[RPA+ on HSE06's orbitals] zinc-blende ZnTe, Ca_i diffusion, q=+2 (remark: this method missed its lab check): migration barrier (in all three dimensions) = 1.37 eV
[HSE] SiC in F-43m, La migration by the interstitial mechanism, 3C, charge +3: migration barrier (in all three dimensions) = 3.27 eV
[HSE] orthorhombic YF3, N_i diffusion, q=-3 (remark: r2SCAN's barrier changed by +0.31 eV from the smaller supercell to the larger, so it may not be converged in the cell's size): migration barrier (along [0 0 1]) = 1.58 eV
[HSE] cuprite Cu2O, P_i diffusion, q=+1 (remark: At the highest saddle the closed shell isn't the lowest electronic state): migration barrier (in all three dimensions) = 1.25 eV
[r²SCAN on a learned potential's paths] Na2Cu(NO3)4 in P2_1/c, Na vacancy hopping, ion charge: 1, path: the easiest: migration barrier = 0.47 eV
[RPA+ on r²SCAN's orbitals] orthorhombic Si2N2O, Al_i diffusion, q=+1 (remark: this method missed its lab check): migration barrier (along [0 0 1]) = 0.61 eV
[HSE] Y3Al5O12 in Ia-3d, Pd migration by the interstitial mechanism, garnet, charge 0: migration barrier (in all three dimensions) = 0.32 eV
[r²SCAN] diamond-cubic Ge, Cl_i diffusion, q=+1: migration barrier (in all three dimensions) = 1.77 eV
[r²SCAN] bixbyite In2O3, H_i diffusion, q=+1: migration barrier (in all three dimensions) = 0.81 eV
[r²SCAN] wurtzite BeO, H_i diffusion, q=-1 (remark: this method missed its lab check): migration barrier (within the (0 0 1) plane) = 1.37 eV
[RPA+ on r²SCAN's orbitals] GaN, F migration by the interstitial mechanism, wurtzite, charge -1 (remark: this method missed its lab check): migration barrier (along [0 0 1]) = 2.05 eV
[RPA+ on r²SCAN's orbitals] α-quartz SiO2, As_i diffusion, q=+1 (remark: This record's closed shell isn't the defect's lowest state; In HSE06 the form with 2 unpaired electrons is 0.06 eV lower, and its own barrier is 0.20 eV; The lowest form's or the saddle's largest moves, in the smaller cell and then in HSE06, add up to over 0.8 Å, so HSE06's value is less sure; this method missed its lab check): migration barrier (along [0 0 1]) = 0.33 eV
[RPA+ on r²SCAN's orbitals] hexagonal BN, Mo_i diffusion, q=+2, unpaired electrons: 2 (remark: this method missed its lab check): migration barrier (within the (0 0 1) plane) = 1.57 eV
[r²SCAN] zinc-blende GaP, W_i diffusion, q=0 (remark: If the spin changes on the way, to 2 unpaired electrons, the barrier in r2SCAN in the smaller cell could be as low as 2.00 eV; If the spin changes on the way, to 4 unpaired electrons, the barrier in r2SCAN could be as low as 1.76 eV; If the spin changes on the way, to 4 unpaired electrons, the barrier in HSE06 could be as low as 1.84 eV): migration barrier (in all three dimensions) = 2.24 eV
[RPA+ on r²SCAN's orbitals] bulk 2H-WS2, Fe_i diffusion, q=+1, unpaired electrons: 3 (remark: this method missed its lab check): migration barrier (within the (0 0 1) plane) = 0.41 eV
[CCSD(T) embedded in RPA+] bixbyite Sc2O3, B_i diffusion, q=+3 (remark: this method missed its lab check): migration barrier (in all three dimensions) = 2.22 eV
[RPA+ on HSE06's orbitals] diamond-cubic Si, He_i diffusion, q=0: migration barrier (in all three dimensions) = 0.76 eV
[RPA+ on r²SCAN's orbitals] fluorite-type SrF2, F vacancy hopping, q=+1: migration barrier (one hop, over the shortest distance, 2.90 Å) = 0.37 eV
[r²SCAN] TiSi2 in Fddd, F migration by the interstitial mechanism, C54: migration barrier (along [3 0 -1]) = 0.33 eV, upper bound on the migration barrier (within the (0 1 0) plane) = 0.48 eV, upper bound on the migration barrier (in all three dimensions) = 0.57 eV
[HSE] tetragonal SnO, diffusion of the S_O-V_O complex, q=0 (remark: The lowest form's or the saddle's largest moves, in the smaller cell and then in HSE06, add up to over 0.8 Å, so HSE06's value is less sure): migration barrier (within the (0 0 1) plane) = 1.32 eV, top of the highest hop in which the guest moves = 0.90 eV
[HSE] GaAs in F-43m, Zn migration by the vacancy mechanism, zinc-blende, on Ga's site, paired with a vacancy of Ga, charge -4 (remark: The guest and the vacancy have formal charges of one sign, so they may repel, and be kept together only by the definition): migration barrier (in all three dimensions) = 2.05 eV, top of the highest hop in which the guest moves = 1.58 eV
[r²SCAN] WC-type TaN, C_i diffusion: migration barrier (in all three dimensions) = 2.67 eV
[HSE] rhombohedral YOF, Mg_i diffusion, q=+2 (remark: The lowest form's or the saddle's largest moves, in the smaller cell and then in HSE06, add up to over 0.8 Å, so HSE06's value is less sure): migration barrier (in all three dimensions) = 3.15 eV
[r²SCAN on a learned potential's paths] Ca3WO6 in P2_1/c, Ca vacancy hopping, ion charge: 2, path: the easiest: migration barrier = 0.93 eV
[HSE] zinc-blende ZnS, Li_i diffusion, q=+1 (remark: this method missed its lab check): migration barrier (in all three dimensions) = 0.60 eV
[HSE] zinc-blende InP, Al_i diffusion, q=+3: migration barrier (in all three dimensions) = 1.69 eV
[HSE] zinc-blende BAs, Pt_i diffusion, q=0 (remark: r2SCAN's value in the smaller cell, where this and the later corrections are taken, differs from the larger cell's by 0.21 eV; this method missed its lab check): migration barrier (in all three dimensions) = 1.12 eV
[r²SCAN] rutile GeO2, P_i diffusion, q=+3: migration barrier (in all three dimensions) = 3.00 eV
[r²SCAN on a learned potential's paths] 2-MnP4 in P-1, P migration by the vacancy mechanism, path: the easiest: migration barrier = 1.25 eV
[r²SCAN] polar orthorhombic HfO2, Cu_i diffusion, q=+1 (remark: this method missed its lab check): migration barrier (along [0 0 1]) = 1.09 eV
[HSE] zircon-type HfSiO4, diffusion of the N_O-V_O complex, q=+1 (remark: In r2SCAN a form with the empty site further from the guest, or the host further rearranged, lies up to 0.4 eV below the lowest compact form): migration barrier (along [1 0 0]) = 2.19 eV, top of the highest hop in which the guest moves = 2.12 eV
[HSE06 on a learned potential's paths] KC6O3NH2Cl2 in P-1, K migration by the vacancy mechanism, charge: 1, path: the easiest: migration barrier = 0.35 eV